When tetragonal ordered In0.5Al0.5Sb (space group I-42d) is calculated with r2SCAN+rVV10, the electron density of states mass is 0.10 m_e, the effective density of conduction states at 300 K is 8.4e+17 per cm³, the distance to the next conduction band is 0.00 eV, the hole mass is 0.37 m_e, the hole density of states mass is 0.99 m_e and the effective density of valence states at 300 K is 2.5e+19 per cm³. We ran r²SCAN on monoclinic gadolinium hafnium fluoride (GdHfF7) (space group P2_1) and found that its electron density of states mass is 45 m_e, its effective density of conduction states at 300 K is 7.7e+21 per cm³, its distance to the next conduction band of its spin is 0.00 eV, its hole mass is 48 m_e, its hole density of states mass is 21 m_e and its effective density of valence states at 300 K is 2.4e+21 per cm³. We ran r2SCAN+U+rVV10 on Rb3KVCl6 (space group R-3c) and found that its electron density of states mass is 8.6 m_e, its effective density of conduction states at 300 K is 6.3e+20 per cm³, its distance to the next conduction band of its spin is 0.00 eV, its hole density of states mass is 29 m_e, its effective density of valence states at 300 K is 3.9e+21 per cm³ and its distance to the next valence band of its spin is 0.00 eV. When triclinic Gd(NO3)3·6H2O (space group P-1) is calculated with r2SCAN+rVV10, the electron density of states mass is 8.5 m_e, the effective density of conduction states at 300 K is 6.2e+20 per cm³, the distance to the next conduction band of its spin is 0.08 eV, the distance to the conduction bottom of the other spin is 0.01 eV, the hole mass is 39 m_e and the hole density of states mass is 12 m_e.